When ScMn2Ni9 (P4/mmm) is calculated with r2SCAN meta-GGA, the resistivity times mean free path along worst axis is 18.8 ×10⁻¹⁶ Ω m² and the spin polarisation of current is 21 %.

When monoclinic Cu2Ba2Se2S (C2/m, no. 12) is calculated with r2SCAN+rVV10, the distance to the next valence band is 0.01 eV.

We ran r2SCAN meta-GGA on tetragonal ZnCaSSe (P-4m2, no. 115) and found that its volume is 26.6 Å³/atom.

When AuCd-type IrMo is calculated with DFT (PBEsol), the lowest optical phonon at the zone centre (negative if imaginary) is 110.9 cm⁻¹.

We ran r2SCAN+rVV10 on Im-3m Ta(100) on P43212 Y2Ge2O7(001) and found that its shortest distance across is 1.82 Å.

When trigonal LiCAF (LiCaAlF6) (P-31c, no. 163) is calculated with rVV10, the isotropic shear modulus is 37.6 GPa, the isotropic Young's modulus is 96.2 GPa, the isotropic Poisson's ratio is 0.279, the elastic constant C11 is 121 GPa, the elastic constant C12 is 44.8 GPa and the elastic constant C13 is 53.9 GPa. Experimentally, it has a Young's modulus of 96 GPa (trigonal, 300 K).

We ran r2SCAN meta-GGA on triclinic Pb2K6O5 (P-1, no. 2) and found that its calculated least direct gap is 2.55 eV and its calculated band gap with spin-orbit coupling is 2.53 eV.

When cubic GaPtRuFe (F-43m, no. 216) is calculated with r2SCAN meta-GGA, the absorption of a small sphere in water (400 to 700 nm) is 9.9 μm²/μm³ and the absorption of a small sphere in water (700 to 1350 nm) is 4.4 μm²/μm³.

We ran HSE06 hybrid DFT on monoclinic C7H3ClN4 (P2_1/c, no. 14) and found that its calculated least direct gap is 2.72 eV and its calculated band gap with spin-orbit coupling is 2.72 eV.

When rhombohedral Zn15Ni2La2 (R-3m, no. 166) is calculated with r2SCAN meta-GGA, the volume is 15.8 Å³/atom.

We ran r2SCAN meta-GGA on orthorhombic ScCu5S4 (Immm, no. 71) and found that its mean Bader charge (Cu) is 0.51 e, its mean Bader charge (Sc) is 1.81 e and its mean Bader charge (S) is -1.09 e.

When the (100) facet of tetragonal Ni2PdTi2 (P4/mbm, no. 127) (thickness t = 10.1 Å) is calculated with DFT (PBEsol), the work function is 4.00 eV.